Computed values

| Formula | Space group | Theory | Result |
|---|---|---|---|
| ZnCsSb | No. 194 | r2SCAN+rVV10 | theoretical least direct gap 0.89 eV |
| lead carbodiimide | No. 62 | HSE06 | theoretical least direct gap 2.88 eV |
| Pb2InSe2Cl | P3m1 | r2SCAN+rVV10 | theoretical least direct gap 0.52 eV |
| thallium calcium chloride | No. 63 | HSE06 | theoretical least direct gap 5.24 eV |
| TlGaSe2 | I4/mcm | HSE06 | theoretical least direct gap 1.03 eV |
| RbBe2F5 | P321 | r2SCAN0 | theoretical least direct gap 10.66 eV; density 2.89 g/cm³; energy above competing phases -7 meV/atom |
| GaInS2 | No. 140 | r2SCAN+rVV10 | theoretical least direct gap 0.18 eV |
| AuGeP | No. 160 | HSE06 | theoretical least direct gap 1.85 eV |
| magnesium thioindate | No. 156 | r2SCAN | theoretical least direct gap 0.19 eV |
| Li2IBr | No. 122 | r2SCAN | theoretical least direct gap 5.03 eV |
| Na6Ni3Sn7O20 | P-1 | r2SCAN+U | theoretical least direct gap 2.69 eV |
| Sn2IF3 | Cmcm | HSE06 | theoretical least direct gap 3.32 eV |